r²SCAN with HSE06 band edges run on β-Li3TaO4 (C2/c), Ta on Li's site, site 8f at 0.04 0.1 0.13, in the growth that favours it most (remark: further charges may be stable) finished: formation energy (EF = Eg/2) = -1.77 eV
r²SCAN with HSE06 band edges run on Mg3ZnO4 (Pmmm), Al on Mg's site, site 1a at 0 0 0, in the growth that favours it most finished: formation energy (EF = Eg/2) = 0.09 eV
r²SCAN with HSE06 band edges run on AlCu2GaO4 (No. 164), Mg substitutional on Al (MgAl), under the most favorable growth conditions for the defect (remark: further charges may be stable) finished: formation energy (EF = Eg/2) = -0.23 eV
r²SCAN+rVV10 with HSE06 band edges run on C10H6N2O4 (No. 2), Cl substitutional on O (ClO), 2i site at (0.29, 0.43, 0.92), in equilibrium with the host's decomposition products finished: formation energy (EF = Eg/2) = 0.82 eV
r²SCAN with HSE06 band edges run on AsRuV (No. 216), H interstitial defect (H_i), under the most favorable growth conditions for the defect (remark: further charges may be stable) finished: formation energy (EF = Eg/2) = 1.53 eV
r²SCAN with HSE06 band edges run on Li2O13Ti6 (No. 12), H interstitial defect (H_i), under the most favorable growth conditions for the defect finished: formation energy (EF = Eg/2) = -0.18 eV
r²SCAN+rVV10 with HSE06 band edges run on Ag2CdSiTe4 (No. 121), Al substitutional on Si (AlSi), under the most favorable growth conditions for the defect finished: formation energy (EF = Eg/2) = 0.16 eV
r²SCAN+rVV10 with HSE06 band edges run on In2Li2Se6Si (No. 9), antisite Si on the In sublattice (SiIn), lattice site 4a (0.02 0.4 0.31), growth environment most favourable for its incorporation (remark: further charges may be stable) finished: formation energy (EF = Eg/2) = 0.28 eV
r²SCAN with HSE06 band edges run on Ca2TiO4 (Pnma), interstitial O, in the growth that favours it most finished: formation energy (EF = Eg/2) = 1.75 eV
r²SCAN with HSE06 band edges run on CoO6ScSm2 (No. 14), vacancy on the O sublattice (VO), Wyck. 4e, frac. coords 0.33 0.03 0.24, defect's lowest-energy growth limit (remark: further charges may be stable) finished: formation energy (EF = Eg/2) = 2.49 eV
r²SCAN with HSE06 band edges run on MgNa2O12Si5 pyroxene, antisite Si on the Mg sublattice (SiMg), under the most favorable growth conditions for the defect (remark: further charges may be stable) finished: formation energy (EF = Eg/2) = 2.04 eV
r²SCAN+rVV10 with HSE06 band edges run on AlAsCdSe (No. 160), In substitutional on Cd (InCd), under the most favorable growth conditions for the defect finished: formation energy (EF = Eg/2) = 0.07 eV
r²SCAN with HSE06 band edges run on α-GeMg2O4, N substitutional on O (NO), 4c site at fractional coordinates (0.41, 0.25, 0.29), growth optimized for forming this defect finished: formation energy (EF = Eg/2) = 3.44 eV
r²SCAN with HSE06 band edges run on O6Ta2Zn (No. 60), F substitutional on O (FO), Wyckoff position 8d at (0.22, 0.46, 0.57), chemical potential limit that minimizes the defect formation energy finished: formation energy (EF = Eg/2) = -1.03 eV
r²SCAN with HSE06 band edges run on BeCN2 (No. 119), native Be interstitial (Be_i), atomic chemical potentials pinned by the products of host decomposition (remark: further charges may be stable) finished: formation energy (EF = Eg/2) = 1.93 eV
r²SCAN with HSE06 band edges run on RhSSn (No. 14), vacancy on the Sn sublattice (VSn), under the most favorable growth conditions for the defect finished: formation energy (EF = Eg/2) = 2.52 eV